Simulation summary

Compound	Symmetry	Theory	Result
hexagonal NdIrIn	P-62m	r2SCAN	volume of the unit cell (9 atoms) 202.3 Å³
TlGaSeTe	R3m	MACE-MPA-0+D3(BJ) (machine-learned potential)	volume of the unit cell (hexagonal axes, Z = 3) 359.0 Å³
hexagonal NiCu	P-6m2	PBEsol	volume of the unit cell (Z = 1) 21.53 Å³
cubic Si4Ge3C	P-43m	SCAN	volume of the unit cell 143.0 Å³; number of atoms in the cell 8
orthorhombic tungsten(IV) telluride	-	r²SCAN+rVV10	volume of the unit cell (12 atoms) 316.1 Å³
Sn4Se5	I4/m	PBEsol	volume of the unit cell (18 atoms) 478.7 Å³
B19 WIr	-	PBEsol	volume of the unit cell 58.85 Å³; number of formula units Z 2
Mn2Au5	C2/m	r2SCAN	volume of the unit cell 235.8 Å³; number of atoms in the cell 14
tetragonal PbSi4C5	I-4m2	PBEsol	volume of the unit cell 232.6 Å³; number of formula units Z 2; volume per atom 11.63 Å³
chalcopyrite CuBSe2	I-42d	r2SCAN	volume of the unit cell (Z = 4) 270.4 Å³
monoclinic YLu3Sb2Te2	Cm	HISS	volume of the unit cell (Z = 2) 451.3 Å³
orthorhombic Cs2AgNbTe4	Fddd	r²SCAN+rVV10	volume of the unit cell (64 atoms) 2568 Å³; volume per atom 40.12 Å³
In	I4/mmm	PBEsol	volume of the unit cell (2 atoms) 51.16 Å³
tetragonal ZrNi2Si2	I4/mmm	mBEEF	volume of the unit cell 133.5 Å³; number of formula units Z 2
cubic SrZn	Pm-3m	r2SCAN	volume of the unit cell 58.58 Å³; number of formula units Z 1
cubic MgRuIrAl	F-43m	r2SCAN	volume of the unit cell (Z = 4) 222.9 Å³
orthorhombic Ti2GeSi2	Immm	HSE06	volume of the unit cell (Z = 2) 152.1 Å³; volume per atom 15.21 Å³
MgMoAu2	P4/mmm	PET-OMAD-S (machine-learned potential)	volume of the unit cell (Z = 1) 64.95 Å³; volume per atom 16.24 Å³
tetragonal CoPd2Pt2	I4/mmm	r2SCAN	volume of the unit cell 143.7 Å³; number of formula units Z 2
cubic Ba2WInO6	Fm-3m	rSCAN	volume of the unit cell 563.3 Å³; number of atoms in the cell 40
rhombohedral TaCr3Si4	R3	revPBE	volume of the unit cell (hexagonal axes, Z = 3) 319.9 Å³
tetragonal BaRhN	P4/mmm	r²SCAN+D3	volume of the unit cell (3 atoms) 63.12 Å³
BeHg3S4	P-43m	SCAN	volume of the unit cell 178.0 Å³; number of formula units Z 1
tetragonal NaBaP	P4/nmm	PET-OMat-S (machine-learned potential)	volume of the unit cell 173.5 Å³; number of atoms in the cell 6; volume per atom 28.91 Å³